Computed values

r2SCAN run on tetragonal La2Pt3Si4Zn (P-4m2) finished: N(EF) including spin-orbit coupling = 0.35 per eV per atom, binding energy per atom relative to free atoms (SOC included) = 5.39 eV atom⁻¹
r2SCAN run on orthorhombic CuSi (0 0 1) surface (Immm) finished: vacuum work function = 3.99 eV
r2SCAN run on Mg2RuGa3 (Cmcm) finished: unscreened intraband plasma energy = 4.12 eV, lowest unscreened intraband plasma energy over electric-field directions = 3.54 eV, lowest plasmon energy = 15.09 eV, solar-weighted absorptance of an optically thick sample = 47 %, visible light transmittance of a 10 nm film = 23 %, energy width ΔE of the hyperbolic window = 0.00 eV
r²SCAN+rVV10 run on monoclinic Br6HPdRb2 (C2/m) finished: volume per atom = 28.1 A^3/atom
r2SCAN run on hexagonal La4O13RaSi3 (P63) finished: volume per atom = 14.7 A^3/atom
r2SCAN run on cubic Cu3Ga5S6Sb2 (1 1 0) surface (I-43m) finished: γ_surf = 0.45 J m⁻²
HSE06 + spin-orbit coupling run on In0.125Al0.875As/AlAs on AlAs0.875Sb0.125(001) finished: conduction band discontinuity ΔEc (positive if higher in the second layer) = -0.0958 eV, valence band discontinuity ΔEv (positive if higher in the first layer) = 0.0631 eV, theoretical band gap Eg of the first layer = 1.93 eV, theoretical band gap Eg of the second layer = 1.90 eV
r2SCAN run on tetragonal Ag3Ca2InZn4 (P-4m2) finished: imaginary part of the dielectric constant due to interband transitions at 0.5 eV = 126, imaginary part of the dielectric constant due to interband transitions at 0.75 eV = 53, imaginary part of the dielectric constant due to interband transitions at 1 eV = 26, imaginary part of the dielectric constant due to interband transitions at 1.25 eV = 22, imaginary part of the dielectric constant due to interband transitions at 1.5 eV = 20, imaginary part of the dielectric constant due to interband transitions at 2 eV = 7.3